Computed values

DFT (r2SCAN) predicts that the complex formed by a substitutional Be impurity at the Si site and a substitutional Mg impurity at the Si site in 4H-SiC (No. 186) (remark: Be_Si–Mg_Si(-4) may not be converged) has a binding energy (positive if they attract) (Be_Si(-2) + Mg_Si(-2) → Be_Si–Mg_Si(-4)) of -1.83 eV.
hybrid DFT (HSE06) predicts that the complex formed by a substitutional Cl impurity at the Te site and a Te vacancy in ZnTe (remark: v_Te can rearrange into a lower defect) has a binding energy (positive if they attract) (Fermi level at the valence band's top) of -0.52 eV.
PBE0 gives the complex formed by a substitutional Mg impurity at the Zn site and a Ga vacancy in InGaZnO4 (No. 10) (atomically ordered alloy) (remark: the host may rearrange around Mg_Zn–v_Ga(0); the host may rearrange around v_Ga(0); v_Ga can rearrange into a lower defect) a binding energy (positive if they attract) (Mg_Zn(0) + v_Ga(0) → Mg_Zn–v_Ga(0)) of 0.07 eV.
hybrid DFT (HSE06) predicts that the complex formed by a substitutional Al impurity at the Ga site and an O vacancy in β-Ga2O3 (remark: Al_Ga–v_O(+2) has rearranged away from the named sites) has a binding energy (positive if they attract) (Fermi level at the host's own trapped hole's level) of 0.04 eV and a binding energy (positive if they attract) (Fermi level at mid-gap) of 0.04 eV.
hybrid DFT (HSE06) predicts that Al on Hf's site next to S on O's site in monoclinic HfO2 (P21/c) (remark: Al_Hf–S_O(+7) has rearranged away from the named sites; the host may rearrange around Al_Hf–S_O(+7); Al_Hf–S_O(+7) may not be converged; the host may rearrange around Al_Hf(+1); the host may rearrange around S_O(+6); S_O(+6) may not be converged; a level of Al_Hf–S_O may be missing) has a binding energy (positive if they attract) (Al_Hf(+1) + S_O(+6) → Al_Hf–S_O(+7)) of 3.65 eV.
DFT (r2SCAN) gives Si on C's site next to interstitial H in C (Fd-3m) a binding energy (positive if they attract) (Si_C(0) + H_i(+1) → Si_C–H_i(+1)) of 0.24 eV and a binding energy (positive if they attract) (Si_C(0) + H_i(-1) → Si_C–H_i(-1)) of -0.12 eV.
hybrid DFT (HSE06) gives the complex formed by a substitutional Al impurity at the Ga site and a substitutional C impurity at the Ga site in GaN a binding energy (positive if they attract) (Al_Ga(0) + C_Ga(+2) → Al_Ga–C_Ga(+2)) of -0.03 eV and a binding energy (positive if they attract) (Al_Ga(0) + C_Ga(+1) → Al_Ga–C_Ga(+1)) of -0.07 eV.
hybrid DFT (HSE06) predicts that the complex formed by a substitutional C dopant and a substitutional N dopant in Si has a binding energy (positive if they attract) (C_Si(0) + N_Si(0) → C_Si–N_Si(0)) of 0.56 eV and a binding energy (positive if they attract) (C_Si(0) + N_Si(-1) → C_Si–N_Si(-1)) of 0.91 eV.
PBE0 gives the complex formed by a substitutional C impurity at the Al site and a substitutional Mg impurity at the Al site in α-Al2O3 (No. 167) (remark: C_Al–Mg_Al(-4) has rearranged away from the named sites; the host may rearrange around C_Al–Mg_Al(-4); C_Al–Mg_Al(-4) may not be converged; the host may rearrange around C_Al(-3)) a binding energy (positive if they attract) (C_Al(-3) + Mg_Al(-1) → C_Al–Mg_Al(-4)) of -0.78 eV.
PBE0 gives the complex formed by a substitutional S impurity at the N site and a substitutional Zr impurity at the Al site in AlN a binding energy (positive if they attract) (S_N(+1) + Zr_Al(+1) → S_N–Zr_Al(+2)) of -0.74 eV, a binding energy (positive if they attract) (S_N(+1) + Zr_Al(0) → S_N–Zr_Al(+1)) of 0.38 eV, a binding energy (positive if they attract) (S_N(+1) + Zr_Al(-1) → S_N–Zr_Al(0)) of 1.26 eV and a binding energy (positive if they attract) (S_N(0) + Zr_Al(-1) → S_N–Zr_Al(-1)) of 1.00 eV.
hybrid DFT (HSE06) predicts that the complex formed by a substitutional F impurity at the O site and a Ti vacancy in rutile TiO2 (No. 136) (remark: sensitive to the host's soft mode; F_O–v_Ti can rearrange into a lower defect) has a binding energy (positive if they attract) (F_O(+1) + v_Ti(-4) → F_O–v_Ti(-3)) of 0.34 eV.
hybrid DFT (HSE06) predicts that a gallium–antimony divacancy in GaSb (remark: v_Sb(-1) can rearrange into a lower defect; v_Sb can rearrange into a lower defect) has a binding energy (positive if they attract) (Fermi level at the conduction band's bottom) of 0.88 eV.
hybrid DFT (HSE06) predicts that the complex formed by a substitutional F impurity at the O site and a substitutional Mg impurity at the Zr site in monoclinic ZrO2 (No. 14) has a binding energy (positive if they attract) (F_O(+1) + Mg_Zr(-2) → F_O–Mg_Zr(-1)) of 0.90 eV.
DFT (r2SCAN) gives La on Hf's site next to Y on Hf's site in HfZrO4 (Pc) (an ordered alloy) a binding energy (positive if they attract) (La_Hf(0) + Y_Hf(0) → La_Hf–Y_Hf(0)) of 0.34 eV and a binding energy (positive if they attract) (La_Hf(-1) + Y_Hf(-1) → La_Hf–Y_Hf(-2)) of -0.19 eV.
PBE0 gives the complex formed by a substitutional S impurity at the O site and a substitutional Sn impurity at the Zn site in ZnO a binding energy (positive if they attract) (S_O(0) + Sn_Zn(+2) → S_O–Sn_Zn(+2)) of 0.05 eV.
DFT (r2SCAN) predicts that the complex formed by a substitutional Be impurity at the Al site and a substitutional O impurity at the As site in AlAs has a binding energy (positive if they attract) (Be_Al(-1) + O_As(+1) → Be_Al–O_As(0)) of 1.08 eV.
hybrid DFT (HSE06) gives the complex formed by a substitutional N impurity at the O site and an O vacancy in hexagonal La2O3 (No. 164) (remark: a level of v_O(-1) may be missing; a level of N_O–v_O may be missing) a binding energy (positive if they attract) (N_O(-1) + v_O(-1) → N_O–v_O(-2)) of -0.07 eV.
hybrid DFT (HSE06) predicts that the complex formed by a substitutional Si impurity at the Y site and an O vacancy in bixbyite Y2O3 has a binding energy (positive if they attract) (Fermi level at the host's own trapped hole's level) of 0.27 eV, a binding energy (positive if they attract) (Fermi level at mid-gap) of 0.83 eV and a binding energy (positive if they attract) (between neutral defects) of 1.01 eV.
hybrid DFT (HSE06) gives Al on Sn's site next to N on O's site in rutile SnO2 (P42/mnm) (remark: Al_Sn–N_O(+3) has rearranged away from the named sites; N_O(+4) may not be converged; the host may rearrange around N_O(+4)) a binding energy (positive if they attract) (Al_Sn(-1) + N_O(+4) → Al_Sn–N_O(+3)) of 4.01 eV.
PBE0 gives the complex formed by a substitutional Hf impurity at the Ge site and a substitutional Y impurity at the Ge site in alpha-quartz GeO2 (No. 152) (remark: the host may rearrange around Hf_Ge–Y_Ge(+1); a lower state of Hf_Ge–Y_Ge(+1) may be missing; Y_Ge can rearrange into a lower defect; the host may rearrange around Y_Ge(+1)) a binding energy (positive if they attract) (Hf_Ge(0) + Y_Ge(+1) → Hf_Ge–Y_Ge(+1)) of 0.39 eV.
PBE0 gives As on Si's site next to N on O's site in alpha-quartz SiO2 (P3221) (remark: the host may rearrange around As_Si–N_O(-2)) a binding energy (positive if they attract) (As_Si(-1) + N_O(-1) → As_Si–N_O(-2)) of -0.44 eV.
hybrid DFT (HSE06) predicts that the complex formed by a substitutional C impurity at the N site and a substitutional Mg impurity at the Si site in β-Si3N4 (remark: C_N–Mg_Si can rearrange into a lower defect) has a binding energy (positive if they attract) (C_N(+1) + Mg_Si(0) + h⁺ → C_N–Mg_Si(+2)) of 1.43 eV, a binding energy (positive if they attract) (C_N(+1) + Mg_Si(0) → C_N–Mg_Si(+1)) of 1.13 eV, a binding energy (positive if they attract) (C_N(+1) + Mg_Si(-1) → C_N–Mg_Si(0)) of 1.06 eV, a binding energy (positive if they attract) (C_N(0) + Mg_Si(-1) → C_N–Mg_Si(-1)) of 0.59 eV, a binding energy (positive if they attract) (C_N(0) + Mg_Si(-2) → C_N–Mg_Si(-2)) of -0.72 eV and a binding energy (positive if they attract) (C_N(-1) + Mg_Si(-2) → C_N–Mg_Si(-3)) of -2.06 eV.
hybrid DFT (HSE06) predicts that the complex formed by a substitutional Ga dopant and H at an interstitial site in Ge has a binding energy (positive if they attract) (Ga_Ge(-1) + H_i(+1) → Ga_Ge–H_i(0)) of 0.69 eV.
hybrid DFT (HSE06) predicts that the complex formed by a substitutional B impurity at the Mg site and a substitutional Na impurity at the Mg site in MgO has a binding energy (positive if they attract) (B_Mg(+1) + Na_Mg(0) → B_Mg–Na_Mg(+1)) of 0.87 eV, a binding energy (positive if they attract) (B_Mg(+1) + Na_Mg(-1) → B_Mg–Na_Mg(0)) of 0.83 eV, a binding energy (positive if they attract) (B_Mg(0) + Na_Mg(-1) → B_Mg–Na_Mg(-1)) of 0.17 eV and a binding energy (positive if they attract) (B_Mg(-1) + Na_Mg(-1) → B_Mg–Na_Mg(-2)) of -0.04 eV.
PBE0 gives the complex formed by a substitutional Mg impurity at the In site and an In vacancy in c-In2O3 (remark: Mg_In–v_In(+2) can rearrange into a lower defect; the host may rearrange around Mg_In–v_In(+2); v_In(+2) can rearrange into a lower defect; the host may rearrange around v_In(+2)) a binding energy (positive if they attract) (Mg_In(0) + v_In(+2) → Mg_In–v_In(+2)) of 1.01 eV.
hybrid DFT (HSE06) gives the complex formed by a substitutional F impurity at the O site and a Si vacancy in sinoite (Si2N2O) (remark: the host may rearrange around F_O–v_Si(+1); v_Si can rearrange into a lower defect) a binding energy (positive if they attract) (F_O(+1) + v_Si(0) → F_O–v_Si(+1)) of 3.47 eV.
hybrid DFT (HSE06) gives the complex formed by a substitutional Cd impurity at the In site and a substitutional Cd impurity at the In site in InP a binding energy (positive if they attract) (Fermi level at mid-gap) of -0.30 eV and a binding energy (positive if they attract) (Fermi level at the conduction band's bottom) of -0.30 eV.
DFT (r2SCAN) predicts that Si on Sc's site next to interstitial H in cubic Sc2O3 (Ia-3) has a binding energy (positive if they attract) (Si_Sc(+1) + H_i(+1) → Si_Sc–H_i(+2)) of 0.14 eV, a binding energy (positive if they attract) (Si_Sc(+1) + H_i(-1) → Si_Sc–H_i(0)) of 0.20 eV and a binding energy (positive if they attract) (Si_Sc(-1) + H_i(-1) → Si_Sc–H_i(-2)) of -0.48 eV.
hybrid DFT (HSE06) gives the complex formed by a substitutional Al impurity at the Zn site and a substitutional Al impurity at the Zn site in ZnSe a binding energy (positive if they attract) (Fermi level at the valence band's top) of -0.41 eV, a binding energy (positive if they attract) (Fermi level at mid-gap) of -0.41 eV, a binding energy (positive if they attract) (Fermi level at the conduction band's bottom) of -0.41 eV and a binding energy (positive if they attract) (between neutral defects) of -0.41 eV.
hybrid DFT (HSE06) predicts that the complex formed by a substitutional O impurity at the F site and a F vacancy in fluorite CaF2 has a binding energy (positive if they attract) (Fermi level at mid-gap) of 0.66 eV, a binding energy (positive if they attract) (Fermi level at the conduction band's bottom) of -0.59 eV and a binding energy (positive if they attract) (between neutral defects) of 4.13 eV.
hybrid DFT (HSE06) predicts that the complex formed by a substitutional Ag impurity at the Cd site and a Cd vacancy in CdTe (remark: Ag_Cd–v_Cd(-3) is lower with its parts further apart; Ag_Cd–v_Cd can rearrange into a lower defect) has a binding energy (positive if they attract) (Ag_Cd(-1) + v_Cd(-2) → Ag_Cd–v_Cd(-3)) of -0.64 eV.
DFT (r2SCAN) predicts that the complex formed by a substitutional Cd impurity at the Ga site and a Ga vacancy in GaP (remark: Cd_Ga–v_Ga can rearrange into a lower defect; v_Ga can rearrange into a lower defect) has a binding energy (positive if they attract) (Cd_Ga(-1) + v_Ga(-1) → Cd_Ga–v_Ga(-2)) of 0.04 eV, a binding energy (positive if they attract) (Cd_Ga(-1) + v_Ga(-2) → Cd_Ga–v_Ga(-3)) of -0.33 eV and a binding energy (positive if they attract) (Cd_Ga(-1) + v_Ga(-3) → Cd_Ga–v_Ga(-4)) of -0.90 eV.